First-principles data

| crystal | space group | experiment | theory | result |
|---|---|---|---|---|
| BaMn(CO3)2 | R-3 | - | r²SCAN | crystallographic density Dx 4.02 g/cm³; E_compound − E_competing phases 13 meV atom⁻¹; crystal binding energy relative to isolated atoms 5.84 eV/atom |
| cubic double perovskite OsMgBa₂O₆ | - | - | r²SCAN | crystallographic density Dx 7.38 g/cm³; crystal binding energy relative to isolated atoms 5.56 eV/atom; total DOS at the Fermi energy 0.47 per eV per atom |
| trigonal CdLiI₃ | P3m1, #156 | - | vdW-DF3-opt2 | crystallographic density Dx 4.88 g/cm³ |
| orthorhombic VMn₂O₄ | Imma, #74 | - | r²SCAN | crystallographic density Dx 4.85 g/cm³; E_compound − E_competing phases 6 meV atom⁻¹; crystal binding energy relative to isolated atoms 5.48 eV/atom |
| tetragonal Be₃Au₂Os | P4/mmm, #123 | - | r²SCAN | crystallographic density Dx 13.95 g/cm³; crystal binding energy relative to isolated atoms 4.52 eV/atom; total DOS at the Fermi energy 0.31 per eV per atom |
| tetragonal ScLa₂BC₃ | P4/mmm, #123 | - | r²SCAN | crystallographic density Dx 5.32 g/cm³; E_compound − E_competing phases 154 meV atom⁻¹; crystal binding energy relative to isolated atoms 6.17 eV/atom; total DOS at the Fermi energy 0.176 per eV per atom |
| hexagonal CdEuSi | P6̄m2, #187 | - | r²SCAN | crystallographic density Dx 6.41 g/cm³; crystal binding energy relative to isolated atoms 3.06 eV/atom; total DOS at the Fermi energy 0.71 per eV per atom |
| cubic NbCo₂Si | Fm3̄m, #225 | - | r²SCAN | crystallographic density Dx 7.90 g/cm³; E_compound − E_competing phases 153 meV atom⁻¹; crystal binding energy relative to isolated atoms 5.50 eV/atom; total DOS at the Fermi energy 0.30 per eV per atom |
| Na2AuBi | Cmcm | - | GGA-PBE | crystallographic density Dx 6.79 g/cm³; E_compound − E_competing phases -29 meV atom⁻¹; crystal binding energy relative to isolated atoms 2.32 eV/atom |
| cubic SnRhHfLi | F4̄3m, #216 | - | r²SCAN | crystallographic density Dx 10.28 g/cm³; E_compound − E_competing phases -82 meV atom⁻¹; crystal binding energy relative to isolated atoms 4.93 eV/atom |
| rhombohedral MnSiB₂O₆ | R3̄, #148 | - | r²SCAN+U | crystallographic density Dx 3.84 g/cm³ |
| rhombohedral TlCl₃ (thallic chloride) | R3̄c, #167 | TlCl3 (C2/m): density 4.7 g/cm³ (298 K), cohesive energy 2.27 eV per atom (298 K) | r²SCAN | crystallographic density Dx 4.85 g/cm³; E_compound − E_competing phases 54 meV atom⁻¹; crystal binding energy relative to isolated atoms 2.32 eV/atom |
| monoclinic ScCa₃NaS₅ | Cm, #8 | - | r²SCAN+rVV10 | crystallographic density Dx 2.69 g/cm³; E_compound − E_competing phases 44 meV atom⁻¹; crystal binding energy relative to isolated atoms 5.00 eV/atom |
| BaSiN2 | C2/c | - | r²SCAN+rVV10 | crystallographic density Dx 5.01 g/cm³; E_compound − E_competing phases 152 meV atom⁻¹; crystal binding energy relative to isolated atoms 5.45 eV/atom |
| triclinic Nb₂Hf₄O₁₃ | P1, #1 | - | r²SCAN+rVV10 | crystallographic density Dx 8.94 g/cm³; E_compound − E_competing phases 128 meV atom⁻¹; crystal binding energy relative to isolated atoms 7.46 eV/atom |
| hexagonal Sn₃Ti₂Zr₃C | P6₃/mcm, #193 | - | GGA-PBEsol | crystallographic density Dx 7.46 g/cm³; total DOS at the Fermi energy 0.70 per eV per atom |
| beta-cristobalite silicon(IV) oxide | I4̄2d, #122 | SiO2 (phase not stated): density 2.66 g/cm³ (specific gravity) | r²SCAN | crystallographic density Dx 2.22 g/cm³; E_compound − E_competing phases 5 meV atom⁻¹ |
| V2CN | P63/mmc | - | r²SCAN | crystallographic density Dx 6.01 g/cm³; E_compound − E_competing phases 67 meV atom⁻¹; crystal binding energy relative to isolated atoms 6.35 eV/atom; total DOS at the Fermi energy 0.46 per eV per atom |
| Na3H2(OH) | Cm | - | r²SCAN | crystallographic density Dx 1.69 g/cm³; E_compound − E_competing phases 22 meV atom⁻¹; crystal binding energy relative to isolated atoms 2.63 eV/atom |
| monoclinic BeBF₅ | P2₁, #4 | - | r²SCAN+rVV10 | crystallographic density Dx 2.52 g/cm³; E_compound − E_competing phases 5 meV atom⁻¹; crystal binding energy relative to isolated atoms 5.32 eV/atom |
| tetragonal Al₃NiRhRu | P4mm, #99 | - | GGA-PBEsol | crystallographic density Dx 7.479 g/cm³; mean distance to the closest neighbouring atom 2.528 Å; lattice parameter along the a axis 2.973 Å; unit-cell parameter c 8.631 Å; average Rh-site bond length (14 nearest neighbors) 2.739 Å |
| monoclinic VAgP₂Se₆ | C2, #5 | - | GGA-PBE | crystallographic density Dx 4.25 g/cm³; E_compound − E_competing phases 13 meV atom⁻¹; crystal binding energy relative to isolated atoms 3.33 eV/atom |
| orthorhombic Ni₉MnLa₂ | Cmmm, #65 | - | r²SCAN | crystallographic density Dx 8.30 g/cm³; crystal binding energy relative to isolated atoms 4.66 eV/atom; total DOS at the Fermi energy 0.644 per eV per atom |
| hexagonal Ni₅Ca | P6/mmm, #191 | density 6.5 g/cm³ | GGA-PBE | crystallographic density Dx 6.67 g/cm³; E_compound − E_competing phases 1 meV atom⁻¹; crystal binding energy relative to isolated atoms 4.39 eV/atom; total DOS at the Fermi energy 1.10 per eV per atom |
| Na2NiO2 | C2/m | - | r²SCAN+rVV10 | crystallographic density Dx 3.98 g/cm³; E_compound − E_competing phases 9 meV atom⁻¹; crystal binding energy relative to isolated atoms 3.98 eV/atom |
| trigonal Pt₂BaRaP₂ | P3̄m1, #164 | - | r²SCAN | crystallographic density Dx 9.09 g/cm³; E_compound − E_competing phases 83 meV atom⁻¹; crystal binding energy relative to isolated atoms 4.71 eV/atom; total DOS at the Fermi energy 0.62 per eV per atom |
| orthorhombic PdMn₂CaO₆ | Cmmm, #65 | - | r²SCAN+U | crystallographic density Dx 5.47 g/cm³ |
| tetragonal BiNi₂ScY₄ | I4/mcm, #140 | - | r²SCAN | crystallographic density Dx 6.18 g/cm³; crystal binding energy relative to isolated atoms 4.50 eV/atom; total DOS at the Fermi energy 0.87 per eV per atom |
| hexagonal Bi₅TiDy₃ | P6₃/mcm, #193 | - | r²SCAN+rVV10 | crystallographic density Dx 10.92 g/cm³; E_compound − E_competing phases 60 meV atom⁻¹; total DOS at the Fermi energy 0.33 per eV per atom |
| orthorhombic YSiB₃O₈ | P2₁2₁2₁, #19 | - | LDA | crystallographic density Dx 3.85 g/cm³ |
| tetragonal MoCs₄O₅ | I4, #79 | - | r²SCAN | crystallographic density Dx 5.04 g/cm³; E_compound − E_competing phases 21 meV atom⁻¹; crystal binding energy relative to isolated atoms 4.22 eV/atom |
| tetragonal LaNa₅Se₄ | I4̄2d, #122 | - | r²SCAN+rVV10 | crystallographic density Dx 3.83 g/cm³; crystal binding energy relative to isolated atoms 3.45 eV/atom |